Computed values

## Cd₃HgTe₄ [P4̄3m, cubic]
Stillinger-Weber (force field) results
unit cell volume (8 atoms): 271.3 Å³
volume per atom: 33.91 Å³

## PaPu₄O₁₀ [I4/m, tetragonal]
r2SCAN results
unit cell volume (Z = 2): 397.5 Å³
volume per atom: 13.25 Å³

## Nb₂AlC MAX phase
r2SCAN results
volume of the conventional unit cell: 116.4 Å³
number of formula units Z: 2

## ZrTi₃B₂ [P1̄, triclinic]
r2SCAN+D3(BJ)-ATM results
unit cell volume: 165.8 Å³
number of formula units Z: 2

## UO₂ [Cmce, orthorhombic]
r2SCAN+U results
conventional cell volume (12 atoms): 164.9 Å³

## MgZnSi₂SbP₃ [P1, triclinic]
PBEsol results
volume of the unit cell: 172.5 Å³
number of formula units Z: 1
volume per atom: 21.56 Å³

## Ti₄PtAg [P4/mmm, tetragonal]
r2SCAN results
volume of the conventional unit cell (6 atoms): 99.56 Å³

## MnSn₂O₆ [P4₂/mnm, tetragonal]
r2SCAN+U results
unit cell volume: 200.5 Å³
number of atoms in the cell: 18

## WAl4 [Cm]
PBE results
cell volume (Z = 6): 485.7 Å³
volume per atom: 16.19 Å³

## Ta₂O₅ [Cm, monoclinic]
SevenNet-l3i5+D3(BJ) (machine-learned potential) results
conventional cell volume (42 atoms): 545.1 Å³

## Zr3MnFe8 [R3m]
r2SCAN results
cell volume V (hexagonal axes): 516.6 Å³
number of formula units Z: 3
volume per atom: 14.35 Å³

## Fr3RbCuAg3 [Fmmm]
PBEsol results
volume of the unit cell (Z = 8): 2502 Å³